First-principles data

Compound	Symmetry	Theory	Result
ScTaGe	#139	r2SCAN+rVV10	volume of the unit cell (Z = 4) 224.8 Å³
Ta2Ti3NbW8Cr2	#6	PET-OMat-S (machine-learned potential)	volume of the unit cell 255.8 Å³; number of atoms in the cell 16
hcp Ti	-	r2SCAN	volume of the unit cell (2 atoms) 34.71 Å³
TlVWCl6	P3m1	r2SCAN+U	volume of the unit cell (9 atoms) 259.1 Å³; volume per atom 28.79 Å³
cubic ZnIn2S4	-	PBEsol	volume of the unit cell (56 atoms) 1184 Å³
BaSnS2	P21/c	HSE06	volume of the unit cell 474.2 Å³; number of formula units Z 4
SnPbSe2	Pmn21	rev-vdW-DF2	volume of the unit cell (8 atoms) 226.4 Å³; volume per atom 28.30 Å³
Sb2Se2Te	#12	SCAN+rVV10	volume of the unit cell 288.8 Å³; number of atoms in the cell 10
wurtzite SiC	-	WC	volume of the unit cell (Z = 2) 41.60 Å³
HgCdC2O6	R-3	PET-OMat-S+D3(BJ) (machine-learned potential)	volume of the unit cell (hexagonal axes) 366.9 Å³; number of formula units Z 3; volume per atom 12.23 Å³
SrAu2AgGe	#44	r2SCAN+D3(BJ)-ATM	volume of the unit cell 218.4 Å³; number of atoms in the cell 10; volume per atom 21.84 Å³
Cd3SeTe2	#164	LDA	volume of the unit cell 150.1 Å³; number of formula units Z 1